DFT results

[HSE06] InIrRh6 [P4/mmm, #123]: volume of the conventional unit cell (Z = 1) = 113.9 Å³, volume per atom = 14.23 Å³
[r2SCAN] Co2FeIr9 [P4/mmm, #123]: conventional cell volume (Z = 1) = 163.6 Å³
[HSE06] Ge4O9Sn [P321, #150]: unit-cell volume (Z = 3) = 535.9 Å³, volume per atom = 12.76 Å³
[PBE+D3(BJ)] AsClTa [R3m, #160]: volume of the unit cell (hexagonal axes) = 173.7 Å³, number of formula units Z = 3